DFT results

r²SCAN+U gives CuNiV₄O₁₂ in C2, #5 an E_hull of 8 meV atom⁻¹ and a theoretical density of 3.65 g/cm^3.

r²SCAN predicts that ThTi₂O₆ in C2/c, #15 has an E_hull of 2 meV atom⁻¹, a cohesive energy (E_coh) of 7.21 eV/atom, a theoretical density of 6.43 g/cm^3 and a ΔHf (incl. SOC) of -3.614 eV/atom. When it is measured, the density is 6.462 g/cm³ (α, synthetic, flux method, X-ray diffraction). When ThTi2O6 (monoclinic (thorutite), C2/m) is measured, the formation enthalpy is -3095 kJ/mol (298 K).

r²SCAN+rVV10 predicts that Tl₂Ag₂NpSe₄ in C2/m, #12 has an E_hull of 0.0 meV atom⁻¹, a cohesive energy (E_coh) of 3.76 eV/atom, a theoretical density of 8.30 g/cm^3 and a ΔHf (incl. SOC) of -0.745 eV/atom.

r²SCAN+rVV10 gives PbTcO4F in C2/m an E_hull of 60 meV atom⁻¹, a cohesive energy (E_coh) of 4.85 eV/atom, a theoretical density of 4.83 g/cm^3 and a ΔHf (incl. SOC) of -1.656 eV/atom.

r²SCAN+U predicts that Fe₁₇O₁₈ in P-1, #2 has an E_hull of 32 meV atom⁻¹ and a theoretical density of 5.67 g/cm^3.

r²SCAN gives BaSiN₂ in Cmce, #64 an E_hull of 0.0 meV atom⁻¹, a cohesive energy (E_coh) of 5.44 eV/atom and a theoretical density of 5.27 g/cm^3.

r²SCAN+rVV10 predicts that beta-Al₂Te₃ in P2₁/c, #14 has an E_hull of 0.0 meV atom⁻¹, a cohesive energy (E_coh) of 3.53 eV/atom, a theoretical density of 4.36 g/cm^3 and a ΔHf (incl. SOC) of -0.516 eV/atom. When Al2Te3 (phase not stated) is measured, the cohesive energy is 3.36 eV per atom (heats of formation), the density is 4.5 g/cm³ (300 K) and the formation enthalpy is -78 kcal/mol (298 K, combustion microbomb calorimetry).

r²SCAN+U gives wolframite-type FeNbO₄ an E_hull of 0.0 meV atom⁻¹ and a theoretical density of 5.38 g/cm^3.

r²SCAN gives Na₂(OH)I in P2₁/m, #11 an E_hull of 11 meV atom⁻¹, a cohesive energy (E_coh) of 3.16 eV/atom, a theoretical density of 3.27 g/cm^3 and a ΔHf (incl. SOC) of -1.440 eV/atom.

r²SCAN predicts that TlCuAlF₆ in C2, #5 has an E_hull of 43 meV atom⁻¹, a cohesive energy (E_coh) of 4.39 eV/atom, a theoretical density of 4.88 g/cm^3 and a ΔHf (incl. SOC) of -2.720 eV/atom.

r²SCAN+U gives ZnFeIrO₆ in P-31c, #163 an E_hull of 120 meV atom⁻¹, a theoretical density of 7.11 g/cm^3 and a ΔHf (incl. SOC) of -1.111 eV/atom.

r²SCAN+rVV10 gives Tl₅AcTe₄ in C2/m, #12 an E_hull of 47 meV atom⁻¹, a cohesive energy (E_coh) of 3.26 eV/atom, a theoretical density of 8.12 g/cm^3 and a ΔHf (incl. SOC) of -0.648 eV/atom.

r²SCAN+rVV10 gives Rb4LaNd3Se8 in R-3m an E_hull of 1 meV atom⁻¹ and a theoretical density of 4.93 g/cm^3.

r²SCAN+U+rVV10 predicts that NaTl₂TiBr₆ in P-1, #2 has an E_hull of 3 meV atom⁻¹, a theoretical density of 5.28 g/cm^3 and a ΔHf (incl. SOC) of -1.273 eV/atom.

r²SCAN+U+rVV10 gives Cu(AsF6)2 in P-1 an E_hull of 0.0 meV atom⁻¹ and a theoretical density of 4.19 g/cm^3.

r²SCAN+rVV10 gives CsRbAsP₂ in Fmmm, #69 an E_hull of 8 meV atom⁻¹, a cohesive energy (E_coh) of 2.93 eV/atom and a theoretical density of 3.51 g/cm^3.